First-principles data

Formula  Symmetry  Functional  Result
BaMnAm2S5  I4/mcm  DFT (r2SCAN)  unit cell volume 841.0 Å³; number of atoms in the cell 36
tetragonal holmium silver selenide HoAgSe₂  P4̄2₁m  DFT (r2SCAN)  unit cell volume 193.4 Å³; number of atoms in the cell 8; volume per atom 24.17 Å³
ScNbB3  Cmcm  DFT (r2SCAN)  unit cell volume 210.4 Å³; number of atoms in the cell 20
orthorhombic CaNiCu intermetallic  Imma  DFT (r2SCAN)  unit cell volume 190.1 Å³; number of formula units Z 4
hexagonal Sc₃RuIr₂Al₃ intermetallic  P6̄2m  MACE-MPA-0 (machine-learned potential)  unit cell volume (Z = 1) 149.4 Å³; volume per atom 16.60 Å³
bowieite (rhodium(III) sulfide)  -  PET-OMat (a learned potential that was trained on PBE), at its own relaxed structure and not DFT's  unit cell volume (20 atoms) 318.6 Å³
cubic nickel copper carbide Ni₆Cu₂C  Fm3̄m  DFT (PBEsol)  unit cell volume 365.6 Å³; number of formula units Z 4
tetragonal Pb₅S₄Se  I4̄m2  RPBE  unit cell volume 796.2 Å³; number of formula units Z 2
stannite silver zinc tin sulfide  -  DFT (PBE)  unit cell volume (Z = 2) 376.6 Å³
cubic Laves phase ytterbium dialuminide  -  B3LYP  unit cell volume 517.9 Å³; number of formula units Z 8
TiVO4  I-4m2  DFT (PBE)  unit cell volume (12 atoms) 135.7 Å³; volume per atom 11.31 Å³
cubic MnPt₇ intermetallic  Fm3̄m  DFT (r2SCAN)  unit cell volume 485.4 Å³; number of atoms in the cell 32
orthorhombic InTe (indium monotelluride)  Immm  DFT (PBEsol)  unit cell volume (8 atoms) 232.2 Å³
orthorhombic calcium europium nickel germanide Ca₃EuNi₄Ge₃  Cmcm  PBE+U  unit cell volume 880.4 Å³; number of atoms in the cell 44; volume per atom 20.01 Å³
Ba3Ho2P4S16  Pbcn  DFT (PBEsol)  unit cell volume (Z = 4) 2402 Å³
β-iron monoboride  -  DFT (PBE)  unit cell volume (8 atoms) 63.68 Å³
MgMo2O4  P2/m  r²SCAN+U  unit cell volume 81.90 Å³; number of atoms in the cell 7
rhombohedral Bi₂TeI  R3̄m  optB86b-vdW  unit cell volume (hexagonal axes, Z = 6) 898.3 Å³
C14 Laves phase Co₂Ta  -  DFT (r2SCAN)  unit cell volume 148.1 Å³; number of formula units Z 4
hexagonal barium chromium selenide BaCrSe₃  P6₃/mmc  DFT (PBE)  unit cell volume 251.8 Å³; number of formula units Z 2; volume per atom 25.18 Å³
tetragonal zirconium gallium germanide ZrGa₂Ge  I4/mmm  DFT (r2SCAN)  unit cell volume 138.7 Å³; number of atoms in the cell 8
CaScSe2  P4/mmm  DFT (LDA)  unit cell volume 85.37 Å³; number of formula units Z 1
Sc2Rh3Sn  P-3m1  DFT (r2SCAN)  unit cell volume 197.5 Å³; number of formula units Z 2
Al2PSb  Pmc21  DFT (r2SCAN)  unit cell volume 197.1 Å³; number of formula units Z 2